Calculated properties

Calculations on Na5InO4 in Pbca with DFT (r2SCAN) yield an E<sub>f</sub> of -1.6 eV/atom.
Calculations on tetragonal AgCu<sub>5</sub>P in P4/mmm with DFT (LDA) (remark: doubtful: it includes the strain energy of another functional's geometry) yield an E<sub>f</sub> of 0.1 eV/atom.
With DFT (PBEsol), we obtain for tetragonal Ti<sub>7</sub>Sn in I4/mmm an E<sub>f</sub> of -0.1 eV/atom.
Calculations on cubic RbCaF<sub>3</sub> with B3LYP yield an E<sub>f</sub> of -3.7 eV/atom.